With HSE06, we obtain for SrZn(CO3)2 [R-3] a net magnetic moment μ of 0.0 Bohr magnetons per atom.
Calculations on AuSSb [Pca2₁, #29] with r2SCAN+D4 yield a net magnetic moment μ of 0.0 Bohr magnetons per atom.
With PBE0, we obtain for BaTa2O6 [P-31m] a net magnetic moment μ of 0.0 Bohr magnetons per atom.
With PBE, we obtain for BaNi2Ru2B4 [P-4] a net magnetic moment μ of 0.0 Bohr magnetons per atom.
With r2SCAN+rVV10, we obtain for cubic Laves phase Al₂Lu [Fd-3m, #227] a net magnetic moment μ of 0.0 Bohr magnetons per atom.
Calculations on Zn2GaSbSe2 [P3m1] with r2SCAN+rVV10 yield a net magnetic moment μ of 0.0 Bohr magnetons per atom.
With r²SCAN, we obtain for Ra(ClO2)2 [C2/m] a net magnetic moment μ of 0.0 Bohr magnetons per atom.
With r²SCAN, we obtain for ZrFe2Ir4Pt [I4/mmm] a net magnetic moment μ of 0.0 Bohr magnetons per atom.
With PBEsol, we obtain for InRhTh [P-62m, #189] a net magnetic moment μ of 0.0 Bohr magnetons per atom.
With r2SCAN+rVV10, we obtain for RbLa2CuS6 [C2/c] a net magnetic moment μ of 0.0 Bohr magnetons per atom.
With r²SCAN, we obtain for Fe₂Mn₂PSi [Pm, #6] a net magnetic moment μ of 1.5 Bohr magnetons per atom.
Calculations on BaN₂O₂Si₂ [Cmc2₁, #36] with PBE yield a net magnetic moment μ of 0.0 Bohr magnetons per atom.
Calculations on BaZnGe [P-6m2] with r²SCAN yield a net magnetic moment μ of 0.0 Bohr magnetons per atom.
Calculations on C₂Li₂O₄ [P2₁/c, #14] with HSE06+D3 yield a net magnetic moment μ of 0.0 Bohr magnetons per atom.
Calculations on B₈Ta₅V₇ [Amm2, #38] with r²SCAN yield a net magnetic moment μ of 0.0 Bohr magnetons per atom.
Calculations on Sr2PtZnGe2 [P-6m2] with r2SCAN+rVV10 (remark: the magnetic order is undecided) yield a net magnetic moment μ of 0.0 Bohr magnetons per atom.
With r2SCAN+rVV10, we obtain for KBi2O3I [R3m] a net magnetic moment μ of 0.0 Bohr magnetons per atom.
Calculations on AsHgPd₅ [P4/mmm, #123] with r²SCAN yield a net magnetic moment μ of 0.0 Bohr magnetons per atom.
With r²SCAN, we obtain for Au₂Mn [I4/mmm, #139] (lattice parameters set to BeAu₂ values) a net magnetic moment μ of 1.4 Bohr magnetons per atom. Experiment gives unstrained Au2Mn (I4/mmm) a saturation moment per atom of 1.16 μB (in a saturating field, field-induced ferromagnetic state, above 20 kOe).
Calculations on LuZn3Ga [I4mm] with r²SCAN yield a net magnetic moment μ of 0.0 Bohr magnetons per atom.
With r²SCAN, we obtain for BaIn₆Sb₂ [P4/mmm, #123] a net magnetic moment μ of 0.0 Bohr magnetons per atom.
With r²SCAN, we obtain for K2Zr(PO4)2 [P-3] a net magnetic moment μ of 0.0 Bohr magnetons per atom.
With r2SCAN+rVV10, we obtain for B₄CoMn [Pmn2₁, #31] a net magnetic moment μ of 0.0 Bohr magnetons per atom.
Calculations on Ba₂O₆PbTe [R-3, #148] with r2SCAN+rVV10 yield a net magnetic moment μ of 0.0 Bohr magnetons per atom.
With r2SCAN+U+rVV10, we obtain for CoF₄N₂O₂ [P-1, #2] a net magnetic moment μ of 0.3 Bohr magnetons per atom.
Calculations on B₃Mo₃Ni [Cmcm, #63] with PBE yield a net magnetic moment μ of 0.0 Bohr magnetons per atom.
Calculations on CuS [Amm2, #38] with PBEsol yield a net magnetic moment μ of 0.0 Bohr magnetons per atom.
Calculations on Pt₂SiY [Cmcm, #63] with r²SCAN yield a net magnetic moment μ of 0.0 Bohr magnetons per atom.
Calculations on Co3NiAl4 [Im-3m] with PBE yield a net magnetic moment μ of 0.0 Bohr magnetons per atom.
Calculations on ZnZrN2 [P63/mmc] with r²SCAN yield a net magnetic moment μ of 0.0 Bohr magnetons per atom.
With r²SCAN, we obtain for the (100) surface plane of CoNi₆ [C2/m, #12] (film 5.0 angstroms in thickness) a net magnetic moment μ of 0.9 Bohr magnetons per atom.
With r²SCAN, we obtain for MnN₄Nb₃ [Pm-3m, #221] a net magnetic moment μ of 0.4 Bohr magnetons per atom.